First-principles data

Formula; Symmetry; Case; Method; Remark; Result
CuMgInTe3; Cm, no. 8; missing Te atom (VTe), Wyckoff site 2a, x = 0.5, y = 0, z = 0.2; HSE06; further charges may be stable; "trap level Et − Ev (2+/0) 0.21 eV; trap depth Ec − Et (2+/0) 1.21 eV"
Pd6GeSb2; P-62m, no. 189; -; r²SCAN; -; "G 24.7 GPa; Young's modulus 69.9 GPa; Poisson coefficient 0.42; mass per unit volume 10.5 g/cm³; incompressibility K 136 GPa; AU 0.76"
La5Mg2; C2/m; -; r²SCAN; -; "d(log moment)/d(log volume) 2.70; incompressibility K 27.5 GPa"
KCuO; I4/mmm, no. 139; -; HSE06; -; frequency of the lowest Γ-point optical mode (negative values denote imaginary frequencies) 63.34 cm-1
Sr2Pt3ZnGe4; P-4m2, no. 115; -; r²SCAN; -; "EFG tensor eigenvalue Vzz for Sr 2.11 ×10²¹ V/m²; (Vxx − Vyy)/Vzz at the Sr site 0.80; absolute value of eQV_zz/h at the strontium nucleus 15.6 MHz; highest nuclear quadrupole resonance frequency of strontium 2.46 MHz; EFG tensor eigenvalue Vzz for Zn -1.25 ×10²¹ V/m²; (Vxx − Vyy)/Vzz at the Zn site 0.00"
Tl3La2AcS6; C2/m; -; r²SCAN+rVV10; -; ΔEf -1.73 eV per atom
La8Ru2In; C2/m, no. 12; -; r²SCAN; -; "closest La–Ru contact distance 2.84 Å; minimum La–La interatomic distance 3.20 Å; closest La–In contact distance 3.52 Å"
BaAgAuSiTe4; C2, no. 5; -; r²SCAN+rVV10; without LO-TO splitting; highest-frequency Γ mode without LO–TO splitting 359 cm-1
Ag2HgGeTe2S2; Fmm2, no. 42; -; r²SCAN+rVV10; -; "Ag 4d partial density of states at the Fermi level per eV per Ag atom 0.005; Hg 5d partial density of states at the Fermi level per eV per Hg atom 0.001; Ge 4s partial density of states at the Fermi level per eV per Ge atom 0.00; Ge 4p partial density of states at the Fermi level per eV per Ge atom 0.00; Te 5s partial density of states at the Fermi level per eV per Te atom 0.00; Te 5p partial density of states at the Fermi level per eV per Te atom 0.034"
weberite-type La3TaO7; Cmcm, no. 63; -; r²SCAN; -; "percentage lattice strain Δa/a at 1% volume dilatation 0.15; Δb/b (%) per 1% ΔV/V 0.54; % change in c per 1% change in cell volume 0.31"
SrMgZn2Al2; P-3m1; -; r²SCAN; -; "400–700 nm absorption cross section per volume of a sphere in water in the small-particle limit 11 μm²/μm³; 700–1350 nm absorption cross section per volume of a sphere in water in the small-particle limit 5.3 μm²/μm³"
Ga-1212 (Sr2YCu2GaO7); -; -; r²SCAN and HSE06; -; εs 13.7